Y2V2O7 (Fd-3m), under biaxial strain of +2.25% in the (111) plane, other dimensions fixed; r²SCAN; mean nearest-neighbour distance 2.020 Å; minimum distance from Y to its nearest neighbors 2.193 Å; first-shell Y bond distance (max.) 2.200 Å
Al5P3Sb2 (Imm2), (100)-oriented surface, 4.1-Å-thick slab; HSE; mean nearest-neighbour distance 2.360 Å; slab thickness between the outermost nuclei 3.477 Å; smallest interatomic separation 2.285 Å
Fe3Al2B2 (Cmmm), (110)-oriented surface, 14.2-Å-thick slab; GGA-PBEsol; mean nearest-neighbour distance 2.084 Å; slab thickness between the outermost nuclei 13.66 Å; smallest interatomic separation 1.730 Å
Ge5Se6 (R-3m), fixed Ge5Te6 cell; rev-vdW-DF2; mean nearest-neighbour distance 2.720 Å; average distance from the Se site to its first coordination shell 2.844 Å
WTiS2Se2 (P-6m2), under biaxial strain of +2.4% in the (0001) plane, other dimensions fixed; r2SCAN+D3(BJ); mean nearest-neighbour distance 2.503 Å; minimum distance from Ti to its nearest neighbors 2.457 Å; first-shell Ti bond distance (max.) 2.457 Å
Cd2Ta3O8 (C2/m), fixed Mg2Ta3O8 cell; r²SCAN; mean nearest-neighbour distance 2.005 Å; mean bond length between the Cd site and its 6 nearest neighbours 2.235 Å
Ru3Ir (P-6m2), (11-20)-oriented surface, 5.4-Å-thick slab; r²SCAN; mean nearest-neighbour distance 2.513 Å; slab thickness between the outermost nuclei 3.832 Å; smallest interatomic separation 2.465 Å
ScZrCu4Ga2 (P-6m2), (11-20)-oriented surface, 6.2-Å-thick slab; r²SCAN; mean nearest-neighbour distance 2.558 Å; slab thickness between the outermost nuclei 4.330 Å; smallest interatomic separation 2.507 Å
SrMgPdSi2 (I-4m2), (100)-oriented surface, 6.3-Å-thick slab; r²SCAN; mean nearest-neighbour distance 2.602 Å; slab thickness between the outermost nuclei 4.671 Å; smallest interatomic separation 2.318 Å
Mg2GeO4 (Imma), on the lattice of Mg2ZrO4; r²SCAN; mean nearest-neighbour distance 1.989 Å; mean bond length between the Ge site and its 6 nearest neighbours 1.997 Å
Sr2Nb2O7 (C2/m), (110) surface, 11.2 Å film; HSE; mean nearest-neighbour distance 1.945 Å; slab thickness between the outermost nuclei 10.13 Å; smallest interatomic separation 1.801 Å
Ca5Li2 (C2/c), fixed Ca5Au2 cell; GGA-PBEsol; mean nearest-neighbour distance 3.006 Å; mean bond length between the Li site and its 8 nearest neighbours 3.147 Å
rock salt indium monoarsenide (Fm-3m), fixed InP cell; r²SCAN; mean nearest-neighbour distance 2.748 Å; mean bond length between the As site and its 6 nearest neighbours 2.748 Å
NbPtSi2 (P4/nmm), fixed NbNiSi2 cell; r²SCAN; mean nearest-neighbour distance 2.511 Å; mean bond length between the Pt site and its 8 nearest neighbours 2.490 Å
BAsO4 (boron arsenate) (F-43m), fixed BNbO4 cell; r²SCAN; mean nearest-neighbour distance 1.588 Å; mean bond length between the As site and its 4 nearest neighbours 1.731 Å
Hf6CN5 (C2/m), uniaxial ε_[010] = -2.4%, ε_⊥ = 0; GGA-PBEsol; mean nearest-neighbour distance 2.222 Å; minimum distance from Hf to its nearest neighbors 2.217 Å; first-shell Hf bond distance (max.) 2.284 Å
Zr2PdCu (P4/mmm), uniaxial ε_[110] = +2%, ε_⊥ = 0; r²SCAN; mean nearest-neighbour distance 2.843 Å; minimum distance from Pd to its nearest neighbors 2.881 Å; first-shell Pd bond distance (max.) 3.366 Å
SrNbNO2 (P4mm), [100]–[001] shear strain: +1.5%; r²SCAN; mean nearest-neighbour distance 2.048 Å; minimum distance from N to its nearest neighbors 1.800 Å; first-shell N bond distance (max.) 1.800 Å
Mg2LaY2 (Cmcm), (001)-oriented surface, 8.2-Å-thick slab; r²SCAN; mean nearest-neighbour distance 3.293 Å; slab thickness between the outermost nuclei 5.644 Å; smallest interatomic separation 3.190 Å
Cs2NaGaBr6 (Fm-3m), fixed Cs2NaInBr6 cell; GGA-PBEsol; mean nearest-neighbour distance 2.873 Å; mean bond length between the Ga site and its 6 nearest neighbours 2.557 Å
SrIrIn2, (001) film, about 8 Å thick, with Al for the outermost In; GGA-PBEsol; mean nearest-neighbour distance 2.647 Å; thickness between the outermost atoms 6.297 Å; nearest-neighbour separation between a substitutional atom and the host film 2.433 Å
ZrSn3Se8 (P2/m), sheet, 1 layer; HSE06+D3; mean nearest-neighbour distance 2.688 Å; thickness between the outermost atoms 3.212 Å; cell parameter a 3.797 Å; cell parameter along the b axis 13.24 Å
InSc2Al4N7 (R3m), fixed InGa2Al4N7 cell; r²SCAN; mean nearest-neighbour distance 1.895 Å; mean bond length between the Sc site and its 4 nearest neighbours 2.016 Å